Computed values

rhombohedral Pm₂SnI₂ (R-3m, #166) was studied in vdW-DF3-opt2, where its E_exfol equals 14.3 meV/Å^2.

orthorhombic B₂Se₂S (Cmcm, #63) was studied in vdW-DF3-opt2, where its E_exfol equals 18.7 meV/Å^2.

HfGeTe4 (Cmc21) was studied in r2SCAN+rVV10, where its E_exfol equals 22.7 meV/Å^2.

Within r2SCAN+D4, trigonal PtSeS (P3m1, #156) is found to have an E_exfol of 21.3 meV/Å^2.

orthorhombic PbGe₂Se₃ (Cmc2₁, #36) was studied in r2SCAN+rVV10, where its E_exfol equals 31.0 meV/Å^2.

Within r2SCAN+rVV10, trigonal calcium bisulfide (P-3m1, #164) (orbitals: Ca H S) is found to have an E_exfol of 16.4 meV/Å^2, a proportion of calcium s states at the top of the valence band of a free-standing single layer of 0.0 %, a Ca d-orbital contribution to the VBM of an isolated layer of 0.0 %, a proportion of hydrogen s states at the top of the valence band of a free-standing single layer of 0.0 %, a proportion of sulfur s states at the top of the valence band of a free-standing single layer of 0.0 % and a S p contribution to the monolayer valence band maximum of 99 %.

rhombohedral tin selenohypodiphosphate (R-3, #148) was studied in optB86b-vdW, where its E_exfol equals 18.5 meV/Å^2.

molysite (ferric chloride) was studied in r2SCAN+U+rVV10, where its E_exfol equals 12.4 meV/Å^2.

monoclinic LaCCl (C2/m, #12) was studied in r2SCAN+rVV10, where its E_exfol equals 13.3 meV/Å^2.

Within r2SCAN+rVV10, trigonal HgGa₃Te₂ (P3m1, #156) is found to have an E_exfol of 21.5 meV/Å^2.

Within r2SCAN+rVV10, monoclinic Pb₂HgO₂I₂ (C2/m, #12) is found to have an E_exfol of 24.7 meV/Å^2.

MnCl2 (P-3m1) was studied in r2SCAN+rVV10, where its E_exfol equals 12.5 meV/Å^2.

InOCl (Pmmn) was studied in vdW-DF3-opt2, where its E_exfol equals 12.9 meV/Å^2.

Within r²SCAN, orthorhombic PdPBr (Cmcm, #63) is found to have an E_exfol of 4.8 meV/Å^2.

monoclinic ThO(TeO₃) (P2₁/c, #14) was studied in r2SCAN+D4, where its E_exfol equals 29.9 meV/Å^2.

Within vdW-DF3-opt2, TlOsOBr4 (C2/m) is found to have an E_exfol of 20.2 meV/Å^2, a monolayer ionization potential of 6.14 eV, a net magnetic moment per unit area of a freestanding monolayer of 0 μB per nm², a calculated band gap shift of the free-standing single layer relative to the bulk of 0.00 eV and a ΔE_vac across an isolated layer of 0.00 eV.